Calculated properties

β-germanium nitride, point defect Si_N, site 6h at 0.33 0.3 0.25; HSE; (2+/+) thermodynamic transition level above the valence band edge 1.23 eV; (2+/+) thermodynamic transition level below the conduction band edge 2.47 eV; (+/0) thermodynamic transition level above the valence band edge 2.98 eV; (+/0) thermodynamic transition level below the conduction band edge 0.72 eV; (0/-) thermodynamic transition level above the valence band edge 3.23 eV; (0/-) thermodynamic transition level below the conduction band edge 0.47 eV
BaCu2Si [Pmmn, #59], (010)-oriented surface, 13.1 Å film; HSEsol+SOC; electronic DOS in a window of about ±0.2 eV centered on the Fermi energy 0.249 states/eV per atom
RbAcSnSe3 [P21/m, #11]; r2SCAN+rVV10; nearest-neighbour Sn–Se distance 2.64 angstrom; nearest-neighbour Ac–Se distance 3.06 angstrom; nearest-neighbour Rb–Se distance 3.45 angstrom
C6H4MoN6O8Zn2 [I-42m]; r2SCAN+rVV10; E_form -0.53 eV per atom